First-principles data

Within r2SCAN+U, Li4FeNbTe2O12 (P1) is found to have a largest sphere-integrated spin magnetisation of 3.97 μB.